Al2GeTe in I-42d, #122 was studied in DFT-r2SCAN, where its density equals 3.95 g/cm³, its energy above competing phases equals -5 meV/atom and its cohesive energy equals 3.60 eV/atom.

Within EAM (force field), Pt5Ag3 in R-3m, #166 is found to have an elastic constant C44 of 54.13 GPa, a Poisson's ratio (Hill average) of 0.376, a longitudinal speed of sound in a polycrystal of 4.214 km/s, a transverse speed of sound in a polycrystal of 1.878 km/s and an elastic Debye temperature of 255.1 K.

Within r2SCAN+rVV10, cadmium replacing lithium (Cd_{Li}) in lithium manganese(III) oxide in Fddd, #70 (1 in 8) is found to have a net spin moment of the cell of 1 μB and a largest spin moment on one atom of 4.242 μB.

Within r2SCAN+rVV10, BaO(100) (Fm-3m) on a Sb2Se3(100) (Pnma) substrate is found to have a work of separation of 0.313 J/m², a shortest distance across of 3.32 Å and an interface dipole of -0.807 eV.

Within DFT-r2SCAN, CaNi2Pt in R-3m, #166 is found to have an electrons per atom (filled shells, Ni 3d) of 8.9, a band centre from the Fermi level (filled shells, Ni 3d) of -1.66 eV, an electrons per atom (filled shells, Pt 5d) of 9.2 and a band centre from the Fermi level (filled shells, Pt 5d) of -3.36 eV.

KCeTe2 in R-3m, #166 was studied in r2SCAN+rVV10, where its volume equals 37.7 Å³/atom.

2H-WSe2 in P63/mmc (+1.12% shear strain between [1-100] and [11-20]) was studied in GFN1-xTB (tight binding) (remark: doubtful), where its mean electron effective mass equals 0.57 m_e.

ZrFeAs in I4/mmm, #139 was studied in DFT-r2SCAN, where its colour CIELAB (L*) equals 77, its colour CIELAB (a*) equals -1, its colour CIELAB (b*) equals 5 and its colour CIELAB (C*) equals 5.